Simulation summary

At the PBEsol+DMFT level, tetragonal Ti8Mn2Co5Rh [No. 139] shows an electronic specific heat coefficient of 51.52 mJ/(mol K²).
At the r2SCAN+U level, trigonal La3MnGa5O14 [No. 150] shows a heat capacity C_v at 50 K of 80 J/(mol K), a heat capacity C_v at 100 K of 200 J/(mol K), a heat capacity C_v at 200 K of 354 J/(mol K), a heat capacity C_v at 298 K of 439 J/(mol K), a heat capacity C_v at 600 K of 531 J/(mol K) and a heat capacity C_v at 1000 K of 557 J/(mol K).
At the PBEsol+DMFT level, VP2 [C2/m] (+1.6% uniaxial strain along [001]) shows an electronic specific heat coefficient of 1.149 mJ/(mol K²).
At the r2SCAN level, orthorhombic Ti2Ir3Al [No. 65] shows a ΔE_hull of 100 meV atom⁻¹, a crystal binding energy relative to isolated atoms of 6.66 eV per atom, a DOS at E_F of 0.86 per eV per atom, an unrenormalised electronic heat capacity coefficient of 12.18 mJ/(mol K²), a density of 13.34 g cm⁻³ and a formation energy with SOC of -0.924 eV per atom.
According to PBEsol+DMFT, Pt8NiAu [P4/m] has an electronic specific heat coefficient of 46.87 mJ/(mol K²).
According to r2SCAN+rVV10, orthorhombic Sr3AlP3 [No. 64] has a heat capacity C_v at 50 K of 49.0 J/(mol K), a heat capacity C_v at 100 K of 102.9 J/(mol K), a heat capacity C_v at 200 K of 147.0 J/(mol K), a heat capacity C_v at 298 K of 160.3 J/(mol K), a heat capacity C_v at 600 K of 170.8 J/(mol K) and a heat capacity C_v at 1000 K of 172.9 J/(mol K).
At the r2SCAN level, tetragonal Sr2NiAgN [No. 123] shows a ΔE_hull of 47 meV atom⁻¹, a crystal binding energy relative to isolated atoms of 3.64 eV per atom, a DOS at E_F of 0.47 per eV per atom, an unrenormalised electronic heat capacity coefficient of 5.55 mJ/(mol K²) and a density of 5.60 g cm⁻³.
According to r2SCAN, Ni3Sn4 with Co on 4 of 9 Ni sites and Sb on 5 of 12 Sn sites (remark: it fails the test of stability) has a relative volume change upon formation from the pure elements of -16.01 %, an enthalpy of formation from the elements of -0.1169 eV/atom and a ΔE vs. competing phases of 0.0672 eV/atom.
At the r2SCAN level, orthorhombic SrAu2Ge [No. 63] shows a ΔE_hull of 78 meV atom⁻¹, a crystal binding energy relative to isolated atoms of 3.68 eV per atom, a DOS at E_F of 0.35 per eV per atom, an unrenormalised electronic heat capacity coefficient of 3.28 mJ/(mol K²), a density of 10.48 g cm⁻³ and a formation energy with SOC of -0.556 eV per atom.
At the PBEsol+DMFT level, a (001) film of VPt3 (~9 Å slab cut parallel to {0001} of the hexagonal parent structure, with Ni occupying the outermost Pt sites) shows an electronic specific heat coefficient of 17.032 mJ/(mol K²).
At the r2SCAN level, rhombohedral MgPd3Zn3 [No. 166] shows a ΔE_hull of 58 meV atom⁻¹, a crystal binding energy relative to isolated atoms of 3.15 eV per atom, a DOS at E_F of 0.34 per eV per atom, an unrenormalised electronic heat capacity coefficient of 5.67 mJ/(mol K²) and a density of 8.10 g cm⁻³.
According to r2SCAN, orthorhombic Lu5Y3O12 [No. 24] has a heat capacity C_v at 50 K of 66 J/(mol K), a heat capacity C_v at 100 K of 170 J/(mol K), a heat capacity C_v at 200 K of 328 J/(mol K), a heat capacity C_v at 298 K of 402 J/(mol K), a heat capacity C_v at 600 K of 470 J/(mol K) and a heat capacity C_v at 1000 K of 488 J/(mol K).
According to r2SCAN+rVV10, tetragonal CuInSiSe4 [No. 82] has a heat capacity C_v at 50 K of 61.6 J/(mol K), a heat capacity C_v at 100 K of 111.3 J/(mol K), a heat capacity C_v at 200 K of 149.1 J/(mol K), a heat capacity C_v at 298 K of 161.7 J/(mol K), a heat capacity C_v at 600 K of 170.8 J/(mol K) and a heat capacity C_v at 1000 K of 173.6 J/(mol K).
According to r2SCAN+rVV10, harmonic, orthorhombic SrRhSb [No. 62] has an upper edge divided by lower edge of the lowest-frequency gap in the r2SCAN phonon spectrum (set to 1 without a gap) of 1, a zero-point vibrational energy (ZPVE) from the r2SCAN meta-GGA of 22.2 meV atom⁻¹ and a phonon entropy at 298 K calculated with r2SCAN of 121.8 J/(mol K).
At the PBEsol+DMFT level, cubic niobium nitride (NbN) [No. 225] (constrained to the HfN lattice) shows an electronic specific heat coefficient of 2.770 mJ/(mol K²). In the lab, unstrained NbN (phase not stated) shows a Sommerfeld coefficient of 2.6 mJ/(mol K²) (low-temperature specific heat).
At the r2SCAN+U level, rhombohedral Rb2Nb6VCl18 [No. 148] shows a heat capacity C_v at 50 K of 167 J/(mol K), a heat capacity C_v at 100 K of 383 J/(mol K), a heat capacity C_v at 200 K of 564 J/(mol K), a heat capacity C_v at 298 K of 621 J/(mol K), a heat capacity C_v at 600 K of 659 J/(mol K) and a heat capacity C_v at 1000 K of 670 J/(mol K).
At the r2SCAN level, cubic VIrGe [No. 216] shows a heat capacity C_v at 50 K of 14.1 J/(mol K), a heat capacity C_v at 100 K of 39.6 J/(mol K), a heat capacity C_v at 200 K of 62.1 J/(mol K), a heat capacity C_v at 298 K of 68.7 J/(mol K), a heat capacity C_v at 600 K of 73.2 J/(mol K) and a heat capacity C_v at 1000 K of 74.1 J/(mol K).
At the r2SCAN level, orthorhombic PdSnSe [No. 29] shows a ΔE_hull of 0.0 meV atom⁻¹, a crystal binding energy relative to isolated atoms of 3.82 eV per atom, a DOS at E_F of 0.05 per eV per atom, an unrenormalised electronic heat capacity coefficient of 0.36 mJ/(mol K²), a density of 7.97 g cm⁻³ and a formation energy with SOC of -0.517 eV per atom.
According to r2SCAN, harmonic, at constant volume, tetragonal Ru3OsGa4Al4 [No. 99] has a C_v (r2SCAN, harmonic, T = 298 K) of 269 J/(mol K).
According to r2SCAN, hexagonal LaNi2Ag3 [No. 191] has a ΔE_hull of 147 meV atom⁻¹, a crystal binding energy relative to isolated atoms of 3.71 eV per atom, a DOS at E_F of 0.34 per eV per atom, an unrenormalised electronic heat capacity coefficient of 4.74 mJ/(mol K²) and a density of 8.87 g cm⁻³.
At the r2SCAN level, ScNi4Au [F-43m] shows a 50 K vibrational entropy of 16.2 J/(mol K), a 100 K vibrational entropy of 59.4 J/(mol K), a 200 K vibrational entropy of 136.8 J/(mol K), a 298 K vibrational entropy of 190.8 J/(mol K), a 600 K vibrational entropy of 291.6 J/(mol K) and a 1000 K vibrational entropy of 367.2 J/(mol K).
According to a learned potential, harmonic, on a structure that the potential relaxed and DFT didn't, BSF7 [R3] has an upper-to-lower edge frequency ratio of the lowest phonon band gap (machine-learning potential, 1 if no gap) of 1.79, a zero-point energy from a machine-learned potential of 81.2 meV atom⁻¹ and a harmonic lattice entropy at 298 K from ML force field phonons of 220.5 J/(mol K).
At the r2SCAN+U level, Cu3Co4ZrO12 [Im-3] shows a DOS at E_F of 0.36 per eV per atom, an unrenormalised electronic heat capacity coefficient of 17.2 mJ/(mol K²) and a density of 6.66 g cm⁻³.
At the r2SCAN level, MoCoP [Pnma] shows a ΔE_hull of 0.0 meV atom⁻¹, a crystal binding energy relative to isolated atoms of 5.14 eV per atom, a DOS at E_F of 0.36 per eV per atom, an unrenormalised electronic heat capacity coefficient of 2.52 mJ/(mol K²) and a density of 8.61 g cm⁻³.